Sc3SnN in Pm-3m | r2SCAN, harmonic, at constant volume | r2SCAN harmonic phonon heat capacity at 298 K 109.5 J/(mol K)
Ag2SnTeS2 in Cmc21 | r2SCAN+rVV10, harmonic, at constant volume | r2SCAN harmonic phonon heat capacity at 298 K 141.6 J/(mol K)
Y4InN3 in P63/mmc | r2SCAN, harmonic, at constant volume | r2SCAN harmonic phonon heat capacity at 298 K 172.8 J/(mol K)
Ag2CdSnTe4 in I-4 | r2SCAN+rVV10, harmonic, at constant volume | r2SCAN harmonic phonon heat capacity at 298 K 194.4 J/(mol K)
Mg2Si5O12 in I222 | r2SCAN, harmonic, at constant volume | r2SCAN harmonic phonon heat capacity at 298 K 293 J/(mol K)
TiBe2C2 in P-3m1, at: M | r2SCAN, harmonic, at constant volume | r2SCAN harmonic phonon heat capacity at 298 K 72.5 J/(mol K)
half-Heusler NbCoSb in F-43m | r2SCAN, harmonic, at constant volume | r2SCAN harmonic phonon heat capacity at 298 K 71.1 J/(mol K)
WOs3 in P63/mmc | r2SCAN, harmonic, at constant volume | r2SCAN harmonic phonon heat capacity at 298 K 95.2 J/(mol K)
PtSi2 in Pnnm | r2SCAN, harmonic, at constant volume | r2SCAN harmonic phonon heat capacity at 298 K 65.7 J/(mol K)
Ag3Te2 in P-421m | r2SCAN+rVV10, harmonic, at constant volume | r2SCAN harmonic phonon heat capacity at 298 K 122.5 J/(mol K)
Ba3Al2ThO8 in P21 | r2SCAN, harmonic, at constant volume | r2SCAN harmonic phonon heat capacity at 298 K 277 J/(mol K)
Ta5Ga3 in I4/mcm | r2SCAN, harmonic, at constant volume | r2SCAN harmonic phonon heat capacity at 298 K 188.0 J/(mol K)
ScZr2Ti3CuTe2 in Amm2, element: Te | r2SCAN+rVV10, harmonic, at constant volume | r2SCAN harmonic phonon heat capacity at 298 K 209.7 J/(mol K)
MnP-type NiGe | r2SCAN, harmonic, at constant volume | r2SCAN harmonic phonon heat capacity at 298 K 46.4 J/(mol K)
Tl2Ti2O5 in C2/m | r2SCAN, harmonic, at constant volume | r2SCAN harmonic phonon heat capacity at 298 K 180.9 J/(mol K)
TiTaPd6 in P63/mmc | r2SCAN, harmonic, at constant volume | r2SCAN harmonic phonon heat capacity at 298 K 190.4 J/(mol K)
Ta5W5Mo2 in P4/mmm | r2SCAN, harmonic, at constant volume | r2SCAN harmonic phonon heat capacity at 298 K 283 J/(mol K)
HgIn14Ge6S28 in P-1 | r2SCAN, harmonic, at constant volume | r2SCAN harmonic phonon heat capacity at 298 K 1137 J/(mol K)
CuAlTeSe in I212121 | r2SCAN+rVV10, harmonic, at constant volume | r2SCAN harmonic phonon heat capacity at 298 K 92.8 J/(mol K)
KCuS2 in Cmcm, element: Cu | r2SCAN, harmonic, at constant volume | r2SCAN harmonic phonon heat capacity at 298 K 91.2 J/(mol K)
CaLa2SnO6 in R-3 | r2SCAN, harmonic, at constant volume | r2SCAN harmonic phonon heat capacity at 298 K 204 J/(mol K)
SbSiTe3 in R-3 | r2SCAN+rVV10, harmonic, at constant volume | r2SCAN harmonic phonon heat capacity at 298 K 118.0 J/(mol K)
NaTaN2 in I-42d | r2SCAN, harmonic, at constant volume | r2SCAN harmonic phonon heat capacity at 298 K 76.4 J/(mol K)
marcasite LiO2 in Pnnm | r2SCAN, harmonic, at constant volume | r2SCAN harmonic phonon heat capacity at 298 K 56.7 J/(mol K)